DFT results

1. (11-20)-oriented Au2 Ge1 Sb1 surface (space group R-3m), 5.9 Å film: SCAN+rVV10 computed band gap 0.0 eV
2. Fe1 Na2 O12 P3 Sn1 (space group C2): r2SCAN+U net magnetic moment 0.0 μB/atom
3. cubic TmH2, wavelength: 555, thickness: 200: DFT-PBEsol redness a* -10, yellowness b* -17, chroma C* 20, share of sunlight that a flat surface absorbs 48 %, transmittance of daylight through a film 200 nm thick 19 %, width of the hyperbolic range of photon energy 0.00 eV
4. Ba1 Ca1 Mg1 P2 (space group Cmc21), holes: r2SCAN + SOC (remark: The undoped crystal's own electrons and holes change the coefficient by 10 μV/K or more up to 10¹⁸ per cm³ at 900 K, and the second set's often at heavier doping and lower temperature too. Those values hang on the gap, and on giving electrons and holes the same relaxation time. r2SCAN usually makes a gap too narrow. HSE06 gives these bands a gap of 1.38 eV) highest power factor over relaxation time (300 K) 4.8 ×10¹⁰ W/(m K² s), highest power factor over relaxation time (600 K) 14 ×10¹⁰ W/(m K² s), highest power factor over relaxation time (900 K) 24 ×10¹⁰ W/(m K² s)
5. F12 Sb2 Zn1 (space group P-1): r2SCAN+rVV10 elastic constant (C44) 20.9 GPa, elastic constant (C55) 22.7 GPa, elastic constant (C66) 18.5 GPa, elastic constant (C14) -5.1 GPa, elastic constant (C15) -2.7 GPa, elastic constant (C16) 1.5 GPa
6. F4 Mn1 Sr1 (space group Cmcm): r2SCAN+U Neel temperature 35 K, mean field temperature 89 K, Curie Weiss temperature -92 K, magnon bandwidth 9.2 meV, fastest magnon speed 3.6 km/s
7. Ba5 Ga6 O14 (space group Cmc21): DFT-r2SCAN net magnetic moment 0.0 μB/atom
8. C3H6N6O (space group P21/c): r2SCAN + SOC valence spin splitting 0.00 meV, valence spin splitting coefficient α 0.00 eV Å, conduction spin splitting 0.00 meV, conduction spin splitting coefficient α 0.00 eV Å
9. MoAl4 (space group Cmmm): DFT-r2SCAN (remark: the magnetic order is undecided) largest atomic moment 0.52 μB, magnetisation 0.11 T, size of the spin polarisation at Fermi level 6 %, lead of parallel spins over the best other order 1 meV per magnetic atom
10. Au1 Ir1 Pd1 Zn3 Zr3 (space group P-6): DFT-r2SCAN plasma frequency 3.20 eV, rms Fermi velocity 3.81 ×10⁵ m/s, resistivity times mean free path 19.7 ×10⁻¹⁶ Ω m², lowest plasma frequency 2.35 eV, highest plasma frequency 4.43 eV, resistivity times mean free path along best axis 10.9 ×10⁻¹⁶ Ω m²
11. As2 Be1 Ga1 K1 (space group C2/m): DFT-r2SCAN energy above hull 60 meV/atom, cohesive energy 3.10 eV/atom, density 3.81 g/cm³
12. Bi1 O1 S1 (space group I4/mmm): r2SCAN+rVV10 volume 19 Å³/atom